Calculated properties

Task: estimate the r2SCAN result for SnGe2O6 (space group No. 162).
Answer: mass density 6.57 g/cm³, decomposition energy (negative if stable) 21 meV atom⁻¹ and atomisation energy per atom 4.93 eV/atom